With r²SCAN, we obtain for Ti3SnO [Pm-3m] a volume-specific absorption cross-section σ_abs/V of a small sphere in H₂O (400–700 nm) of 18 μm²/μm³ and a volume-specific absorption cross-section σ_abs/V of a small sphere in H₂O (700–1350 nm) of 3.7 μm²/μm³.

Calculations on the point defect Ga_Zn in AgZn2GaO4 [I-42m] with HSE06 (remark: further charges may be stable) yield a (+/0) donor level above the valence band of 1.62 eV and a (+/0) donor level below the conduction band of 0.03 eV.